DFT results

At the r²SCAN level, Mg2Rh [I4/mmm] shows a rms displacement along one axis at 0 K (Mg) of 0.056 Å and a rms displacement along one axis at 0 K (Rh) of 0.039 Å.
At the r²SCAN level, hexagonal LaTeF [P6<sub>3</sub>/mmc] shows a rms displacement along one axis at 0 K (La) of 0.036 Å, a rms displacement along one axis at 0 K (Te) of 0.039 Å and a rms displacement along one axis at 0 K (F) of 0.063 Å.
At the r²SCAN level, zinc-blende cadmium oxide shows a rms displacement along one axis at 0 K (Cd) of 0.042 Å and a rms displacement along one axis at 0 K (O) of 0.059 Å.
According to r²SCAN, β1-PdZn has a rms displacement along one axis at 0 K (Pd) of 0.037 Å and a rms displacement along one axis at 0 K (Zn) of 0.043 Å.
According to r²SCAN, half-Heusler TiCoAs [F-43m] has a rms displacement along one axis at 0 K (Ti) of 0.039 Å, a rms displacement along one axis at 0 K (Co) of 0.037 Å and a rms displacement along one axis at 0 K (As) of 0.035 Å.
According to r²SCAN, orthorhombic Ba<sub>4</sub>B<sub>2</sub>ON<sub>4</sub> [Cmce] has a rms displacement along one axis at 0 K (Ba) of 0.040 Å, a rms displacement along one axis at 0 K (B) of 0.061 Å, a rms displacement along one axis at 0 K (O) of 0.066 Å and a rms displacement along one axis at 0 K (N) of 0.074 Å.
At the r2SCAN+U level, monoclinic Ba<sub>2</sub>Ti<sub>6</sub>O<sub>13</sub> [C2/m] shows a rms displacement along one axis at 0 K (Ba) of 0.038 Å, a rms displacement along one axis at 0 K (Ti) of 0.039 Å and a rms displacement along one axis at 0 K (O) of 0.056 Å.
According to r2SCAN+rVV10, monoclinic SrCuSbSe<sub>3</sub> [P2<sub>1</sub>/m] has a rms displacement along one axis at 0 K (Sr) of 0.046 Å, a rms displacement along one axis at 0 K (Cu) of 0.056 Å, a rms displacement along one axis at 0 K (Sb) of 0.044 Å and a rms displacement along one axis at 0 K (Se) of 0.045 Å.
At the r²SCAN level, monoclinic Ru<sub>2</sub>SbAs<sub>3</sub> [Pm] shows a rms displacement along one axis at 0 K (Ru) of 0.031 Å, a rms displacement along one axis at 0 K (Sb) of 0.031 Å and a rms displacement along one axis at 0 K (As) of 0.036 Å.
At the r²SCAN level, TaO2 [I41/a] shows a rms displacement along one axis at 0 K (Ta) of 0.027 Å and a rms displacement along one axis at 0 K (O) of 0.055 Å.
At the r²SCAN level, monoclinic GaAl<sub>2</sub>N<sub>3</sub> [Cm] shows a rms displacement along one axis at 0 K (Ga) of 0.034 Å, a rms displacement along one axis at 0 K (Al) of 0.042 Å and a rms displacement along one axis at 0 K (N) of 0.048 Å.
At the r²SCAN level, triclinic CuMgP<sub>2</sub>O<sub>7</sub> [P-1] shows a rms displacement along one axis at 0 K (Cu) of 0.044 Å, a rms displacement along one axis at 0 K (Mg) of 0.051 Å, a rms displacement along one axis at 0 K (P) of 0.039 Å and a rms displacement along one axis at 0 K (O) of 0.057 Å.
According to r²SCAN, CuIn4SnS8 [R3m] has a rms displacement along one axis at 0 K (Cu) of 0.056 Å, a rms displacement along one axis at 0 K (In) of 0.041 Å, a rms displacement along one axis at 0 K (Sn) of 0.041 Å and a rms displacement along one axis at 0 K (S) of 0.053 Å.
According to r2SCAN+rVV10, orthorhombic Ba<sub>2</sub>MgBi<sub>2</sub> [Cmc2<sub>1</sub>] has a rms displacement along one axis at 0 K (Ba) of 0.043 Å, a rms displacement along one axis at 0 K (Mg) of 0.065 Å and a rms displacement along one axis at 0 K (Bi) of 0.038 Å.
According to r2SCAN+rVV10, monoclinic InTeI [P2<sub>1</sub>/c] has a rms displacement along one axis at 0 K (In) of 0.046 Å, a rms displacement along one axis at 0 K (Te) of 0.044 Å and a rms displacement along one axis at 0 K (I) of 0.054 Å.
At the r²SCAN level, ThCr2Si2-type BaRh<sub>2</sub>As<sub>2</sub> shows a rms displacement along one axis at 0 K (Ba) of 0.041 Å, a rms displacement along one axis at 0 K (Rh) of 0.037 Å and a rms displacement along one axis at 0 K (As) of 0.040 Å.
According to r²SCAN, LiLa2SbO6 [P21/c] has a rms displacement along one axis at 0 K (Li) of 0.092 Å, a rms displacement along one axis at 0 K (La) of 0.034 Å, a rms displacement along one axis at 0 K (Sb) of 0.029 Å and a rms displacement along one axis at 0 K (O) of 0.058 Å.
At the r²SCAN level, KLaSi(CN2)4 [P21212] shows a rms displacement along one axis at 0 K (K) of 0.072 Å, a rms displacement along one axis at 0 K (La) of 0.035 Å, a rms displacement along one axis at 0 K (Si) of 0.046 Å, a rms displacement along one axis at 0 K (C) of 0.063 Å and a rms displacement along one axis at 0 K (N) of 0.072 Å.
At the r2SCAN+U level, beta-cobalt sulfate shows a rms displacement along one axis at 0 K (Co) of 0.044 Å, a rms displacement along one axis at 0 K (S) of 0.040 Å and a rms displacement along one axis at 0 K (O) of 0.058 Å.
At the r2SCAN+rVV10 level, monoclinic Ba<sub>2</sub>ZnGeO [P2<sub>1</sub>/m] shows a rms displacement along one axis at 0 K (Ba) of 0.041 Å, a rms displacement along one axis at 0 K (Zn) of 0.046 Å, a rms displacement along one axis at 0 K (Ge) of 0.046 Å and a rms displacement along one axis at 0 K (O) of 0.073 Å.
At the r²SCAN level, hexagonal HfBaSi3O9 [P-6c2] shows a rms displacement along one axis at 0 K (Ba) of 0.042 Å, a rms displacement along one axis at 0 K (Hf) of 0.029 Å, a rms displacement along one axis at 0 K (Si) of 0.041 Å and a rms displacement along one axis at 0 K (O) of 0.058 Å.
At the r²SCAN level, tetragonal MgCr<sub>5</sub>S<sub>8</sub> [I-4m2] shows a rms displacement along one axis at 0 K (Mg) of 0.056 Å, a rms displacement along one axis at 0 K (Cr) of 0.043 Å and a rms displacement along one axis at 0 K (S) of 0.049 Å.
According to r2SCAN+rVV10, monoclinic C<sub>8</sub>H<sub>10</sub>O<sub>8</sub>P<sub>2</sub>U [P2<sub>1</sub>/c] has a rms displacement along one axis at 0 K (U) of 0.032 Å, a rms displacement along one axis at 0 K (H) of 0.137 Å, a rms displacement along one axis at 0 K (C) of 0.064 Å, a rms displacement along one axis at 0 K (P) of 0.048 Å and a rms displacement along one axis at 0 K (O) of 0.069 Å.
According to r²SCAN, SmPO4 [P21/c] has a rms displacement along one axis at 0 K (Sm) of 0.031 Å, a rms displacement along one axis at 0 K (P) of 0.038 Å and a rms displacement along one axis at 0 K (O) of 0.056 Å.